Computed values

orthorhombic Cu2ZnSnSeTe3 (Ama2, #40) by PET-OMat-S (machine-learned potential) -> E_form -0.26 eV atom⁻¹
orthorhombic NiPdSn8 (C222, #21) by DFT-PBEsol -> E_form -0.23 eV atom⁻¹
TiCuZn2 (P4/mmm) by DFT-r2SCAN -> E_form -0.14 eV atom⁻¹
monoclinic Ca2MnAl3 (C2, #5) by DFT-r2SCAN -> E_form -0.26 eV atom⁻¹
Fe6Ni2Pt (C2/m) by DFT-r2SCAN -> E_form -0.10 eV atom⁻¹
tetragonal Ti2VRh (P4/mmm, #123) by DFT-r2SCAN -> E_form -0.50 eV atom⁻¹
triclinic Cs2CoPd3F12 (P-1, #2) by r2SCAN+U -> E_form -2.04 eV atom⁻¹
YHf2Cu2 (I4/mmm) by DFT-r2SCAN -> E_form -0.15 eV atom⁻¹
monoclinic HfZrTiPd4As4 (Pm, #6) by DFT-r2SCAN -> E_form -0.83 eV atom⁻¹
monoclinic Cd2Si2AsN3 (C2, #5) by DFT-r2SCAN (remark: doubtful: it relaxed to a cell whose proportions differ from the given one's by over 8%) -> E_form -0.49 eV atom⁻¹
cubic CoCuAl4O8 (F-43m, #216) by DFT-PBEsol -> E_form -2.36 eV atom⁻¹
Zr3S2Te2Se2 (P1), P1 order with 40% unlike pairs by HSE06+D3(BJ) (remark: doubtful: it includes the strain energy of another functional's geometry) -> E_form -1.44 eV atom⁻¹